Computed values

r2SCAN+U run on trirutile nickel tantalate finished: percent change of axes for 1 percent of volume (a) = 0.39, percent change of axes for 1 percent of volume (c) = 0.22
r²SCAN run on Cr3 N1 Sn1 [P-4m2] finished: percent change of axes for 1 percent of volume (a) = 0.36, percent change of axes for 1 percent of volume (c) = 0.28
r²SCAN run on ThCr2Si2-type BaRh2As2 finished: percent change of axes for 1 percent of volume (a) = 0.25, percent change of axes for 1 percent of volume (c) = 0.50
r²SCAN run on La1 Nb4 O6 [P4/mmm] (remark: In frozen waves, with the same functional and other k-points, the mode nearest to the one at 116 cm⁻¹ lies at 137, so that frequency is doubtful) finished: percent change of axes for 1 percent of volume (a) = 0.28, percent change of axes for 1 percent of volume (c) = 0.43
r²SCAN run on BaHfS3 (barium hafnium sulfide) [Pnma] finished: percent change of axes for 1 percent of volume (a) = 0.36, percent change of axes for 1 percent of volume (b) = 0.30, percent change of axes for 1 percent of volume (c) = 0.33
r2SCAN+rVV10 run on hexagonal Sb2Te finished: percent change of axes for 1 percent of volume (a) = 0.12, percent change of axes for 1 percent of volume (c) = 0.76
r²SCAN run on Ca1 In1 [I4/mmm] finished: percent change of axes for 1 percent of volume (a) = 0.32, percent change of axes for 1 percent of volume (c) = 0.35
r²SCAN run on alpha-NbO2 [I41/a] finished: percent change of axes for 1 percent of volume (a) = 0.36, percent change of axes for 1 percent of volume (c) = 0.28
r²SCAN run on Dy1 Ge1 Sn1 [Cmcm] finished: percent change of axes for 1 percent of volume (a) = 0.17, percent change of axes for 1 percent of volume (b) = 0.57, percent change of axes for 1 percent of volume (c) = 0.26
r²SCAN run on Co1 Fe1 P1 [Pnma] finished: percent change of axes for 1 percent of volume (a) = 0.59, percent change of axes for 1 percent of volume (b) = 0.27, percent change of axes for 1 percent of volume (c) = 0.14
r2SCAN+U run on alpha-dimanganese silicate finished: percent change of axes for 1 percent of volume (a) = 0.49, percent change of axes for 1 percent of volume (b) = 0.28, percent change of axes for 1 percent of volume (c) = 0.22
r²SCAN run on HoScO3 (holmium scandium oxide) [Pnma] finished: percent change of axes for 1 percent of volume (a) = 0.20, percent change of axes for 1 percent of volume (b) = 0.50, percent change of axes for 1 percent of volume (c) = 0.30
r²SCAN run on Al2 Mo1 O6 [P42/mnm] finished: percent change of axes for 1 percent of volume (a) = 0.38, percent change of axes for 1 percent of volume (c) = 0.24
r²SCAN run on Ni1 Pd3 Si4 [P21/m] finished: percent change of axes for 1 percent of volume (a) = 0.30, percent change of axes for 1 percent of volume (b) = 0.42, percent change of axes for 1 percent of volume (c) = 0.28
r²SCAN run on B4 Mn2 W1 [Immm] finished: percent change of axes for 1 percent of volume (a) = 0.29, percent change of axes for 1 percent of volume (b) = 0.38, percent change of axes for 1 percent of volume (c) = 0.33
r²SCAN run on B1 Ga1 Mn1 [Cmmm] finished: percent change of axes for 1 percent of volume (a) = 0.25, percent change of axes for 1 percent of volume (b) = 0.33, percent change of axes for 1 percent of volume (c) = 0.42